Calculated properties

1. CuNbO4 (space group P21/m): r2SCAN magnetic moment 0.00 μB/formula unit
2. CoNiCu6 (space group #65): r2SCAN (remark: another spin order may be lower) magnetic moment 1.88 μB/formula unit
3. NaGd(SeO4)2 (space group #2): r2SCAN magnetic moment 7.00 μB/formula unit
4. LuBO3 (space group C2/m): r2SCAN magnetic moment 0.00 μB/formula unit
5. VMo7 (space group #123): r2SCAN magnetic moment 0.00 μB/formula unit
6. Fe2Co3PtNi2 (space group #25): r2SCAN (remark: another spin order may be lower) magnetic moment 13.28 μB/formula unit
7. CrTi4Se8 (space group #166): r2SCAN magnetic moment 5.74 μB/formula unit
8. Ge3As2Se3 (space group #166): r2SCAN+rVV10 magnetic moment 0.00 μB/formula unit
9. Sn7Ir3O20 (space group #65): r2SCAN magnetic moment 0.00 μB/formula unit
10. B7C2N7 (space group #160): r2SCAN magnetic moment 0.00 μB/formula unit
11. YTh2Sb2Te (space group #156): r2SCAN magnetic moment 0.00 μB/formula unit
12. Ti8Fe6CoIr (space group I4/mmm): r2SCAN (remark: doubtful; another spin order may be lower) magnetic moment 2.09 μB/formula unit
13. CaY6Mn5O18 (space group #4): r2SCAN+U magnetic moment 19.00 μB/formula unit
14. Y6UO12 (space group #148): r2SCAN magnetic moment 0.00 μB/formula unit
15. TiTaCu2 (space group #123): PBE magnetic moment 0.20 μB/formula unit
16. Mg14ZnCoO16 (space group #123): r2SCAN+U magnetic moment 0.00 μB/formula unit
17. EuZnGe (space group #71): LDA (VWN) (remark: another spin order may be lower) magnetic moment 6.96 μB/formula unit
18. NaMo3S3 (space group #176): r2SCAN+rVV10 magnetic moment 0.00 μB/formula unit
19. Mn2MoN (space group #166): r2SCAN (remark: not the ground state) magnetic moment 5.2 μB/formula unit
20. Bi2CrO6 (space group #121): r2SCAN+rVV10 magnetic moment 0.00 μB/formula unit
21. FeAg4Pd2Cu2 (space group #8): r2SCAN (remark: another spin order may be lower) magnetic moment 3.65 μB/formula unit
22. BaAgSeF (space group #129): HSE06+D3 magnetic moment 0.00 μB/formula unit
23. BaHgCl2F (space group I4/mmm): r2SCAN+rVV10 magnetic moment 0.00 μB/formula unit
24. CsVI6 (space group #12): N12-SX magnetic moment 0.35 μB/formula unit